DFT results

Formula	Space group	Theory	Average volume per atom [Å³/atom]
MoCrFe	R$\bar{3}$m, no. 166	r²SCAN	12.9